Calculated properties

crystal  symmetry  system  functional  remark  result
NaCuBrI  P3m1  -  DFT-HSE06  -  E_f -1.03 eV atom⁻¹
Pd(SeO₃)₂  P2₁/c  -  DFT-r2SCAN  -  max. phonon frequency 806 cm⁻¹; mean vibrational frequency 391 cm⁻¹; Debye temperature from the first moment of the phonon density of states 749 K; largest gap in the phonon spectrum 129 cm⁻¹; phonon zero-point energy EZP 72.6 meV per atom; mass-specific isochoric heat capacity at 298 K 0.453 J g⁻¹ K⁻¹
La₃LuAu₄O₄  I4mm  -  DFT-PBEsol  -  lowest ω_opt(Γ) (< 0 if imaginary) 13.81 cm⁻¹
rhombohedral Th₃N₄(011̄5) grown on cubic LaAlO₃(110)  -  -  r²SCAN+rVV10 with HSE06 band edges  -  band offset VBM(film) − VBM(substrate) 2.92 eV; band offset CBM(film) − CBM(substrate) 0.28 eV
Laves phase RbBi₂  -  -  r²SCAN+rVV10  -  optical absorption per unit volume of a small spherical particle in water between 400 and 700 nm 58 μm²/μm³; optical absorption per unit volume of a small spherical particle in water between 700 and 1350 nm 1.2 μm²/μm³
Cu2ZnGeTe4  I-4  -  r²SCAN+rVV10  -  u_rms,∥c(Te, 298 K) 0.103 Å; rms displacement of Te perpendicular to c at 298 K 0.103 Å
MoCr2Ir5  Fmm2  -  DFT-r2SCAN  metallic, and in good metals electrons carry most of the heat  Pugh's ratio B/G 1.78; compressional wave velocity 5.46 km/s; shear wave velocity 3.09 km/s; mean sound speed 3.44 km/s; Debye temperature 425 K; minimum lattice thermal conductivity κ_min 1.1 W/m·K
Rh₅Si₂B  Pbam  -  DFT-r2SCAN  -  E_f -0.62 eV atom⁻¹
Ag₃GeO₄  C2  -  DFT-r2SCAN  -  ρ 6.55 g/cm³; energy above the lowest-energy combination of other phases 93 meV per atom; cohesive energy of the solid 3.67 eV atom⁻¹; DOS at EF 0.32 per eV per atom
Ti₃Ir₂CoAl₃  P6̄2m  -  MACE-MPA-0 (machine-learned potential)  -  E_f -0.77 eV atom⁻¹
La₄AsTe₂Se  P2/m  -  r²SCAN+rVV10  -  absorptive part of the interband relative permittivity at 3 eV 4.2; absorptive part of the interband relative permittivity at 5 eV 8.6
BaPb₅HfO₈  Immm  -  DFT-HSE06  -  volume per atom 18.4 Å³ per atom
Zr₃AsP₂  P6₃/mmc  -  DFT-r2SCAN  -  ε1 at 633 nm -5.3; imaginary part of the dielectric constant at a wavelength of 633 nm 12
HfSeS  P3m1  -  r²SCAN and r²SCAN+rVV10  signs depend on the cell's orientation  electrooptic constant r51 -3.88 pm/V; electrooptic constant r22 -2.80 pm/V; electrooptic constant r33 0.90 pm/V; electrooptic constant r13 0.05 pm/V
Au₂PdIn(001) surface  P4/mmm  outermost layer 2 Au, subsurface PdIn  DFT-r2SCAN  -  vacuum work function 4.94 eV
CrSbSe₄  C2/m  -  r²SCAN+rVV10  -  DOS at EF 0.19 per eV per atom
MgHg₄S₂Se₃  R3m  (0001) in-plane biaxial strain of -0.75%  DFT-HSE06  -  computed minimum direct band gap 0.348 eV
ScPdSn2  P4/mmm  -  DFT-r2SCAN  -  n(Sn 5p) per atom summed over filled states 2.7; band center ε_5p − EF of occupied Sn states -3.53 eV
La2ScAlO6  P21/c  at 600 K  DFT-r2SCAN  -  frequency at 50% cumulative lattice thermal conductivity for 100 nm grains 81 cm⁻¹; frequency at 90% cumulative lattice thermal conductivity for 100 nm grains 431 cm⁻¹
Ta2CrRu  Fm-3m  -  rMS-RPBEl  -  density of states within about 0.2 eV of the Fermi energy 0.277 states/eV per atom; average Fermi velocity 4.960 10⁵ m/s
Sr₃Au₂Bi₂  C2/m  -  r²SCAN+rVV10  -  ⟨ε2^inter⟩ (800–2500 nm) 9.3
SnSe₅  C2/m  sheet, layer count 2  r²SCAN+D3(BJ)  -  surface IP 5.98 eV
BaLu₂S₄  Pnma  -  DFT-r2SCAN  -  phonon free energy Fph(50 K) 32 meV per atom; phonon free energy Fph(100 K) 28 meV per atom; phonon free energy Fph(200 K) 9 meV per atom; phonon free energy Fph(298 K) -21 meV per atom; phonon free energy Fph(600 K) -156 meV per atom; phonon free energy Fph(1000 K) -393 meV per atom
LaBi₃Ni₄O₁₂  P1  -  DFT-r2SCAN  -  bulk modulus B 153 GPa